Calculated properties

Within r²SCAN, Hf2Mn4Ga3C3 (C2/c) is found to have a partial DOS of Hf 5d states at E_F per eV and Hf atom of 0.47, a partial DOS of Mn 3d states at E_F per eV and Mn atom of 0.61, a partial DOS of Ga 4s states at E_F per eV and Ga atom of 0.021, a partial DOS of Ga 4p states at E_F per eV and Ga atom of 0.15 and a partial DOS of C 2p states at E_F per eV and C atom of 0.10.

Hf3Zr4 (#176) was studied in r²SCAN, where its partial DOS of Hf 5d states at E_F per eV and Hf atom equals 0.59 and its partial DOS of Zr 4d states at E_F per eV and Zr atom equals 0.68.